Calculated properties

gamma-MoC [No. 187], Sn incorporated on the Mo sublattice, 1 in 18 by vdW-DF3-opt2 -> electronic density of states near the Fermi level (within about 0.4 eV) 0.300 states/eV per atom
orthorhombic Cr3Pd2 [No. 69] by LDA -> electronic density of states near the Fermi level (within about 0.4 eV) 1.093 states/eV per atom
monoclinic GaPV2O8 [No. 12], on the lattice of AlGaV2O8 by WC -> electronic density of states near the Fermi level (within about 0.4 eV) 0.385 states/eV per atom, spin polarisation of the electronic states near the Fermi level 95.92 %, largest single-site spin moment (m_max) 0.908 μB
tetragonal Mg2Au4AgZn [No. 123] by PBEsol -> electronic density of states near the Fermi level (within about 0.4 eV) 0.270 states/eV per atom
orthorhombic La2FeGe4 [No. 38] by LDA -> electronic density of states near the Fermi level (within about 0.4 eV) 0.653 states/eV per atom, spin polarisation of the electronic states near the Fermi level -22.89 %, largest single-site spin moment (m_max) 1.548 μB
Ti8AlC4 [I4/m], neutral C vacancy, 26-atom cell by PBEsol -> electronic density of states near the Fermi level (within about 0.4 eV) 0.716 states/eV per atom
TaNb15 [Cmmm] by vdW-DF3-opt2 -> electronic density of states near the Fermi level (within about 0.4 eV) 1.439 states/eV per atom
SrCu2O3 [Cmmm], Sb substituting for Cu, 1 in 12 by optPBE-vdW -> electronic density of states near the Fermi level (within about 0.4 eV) 0.296 states/eV per atom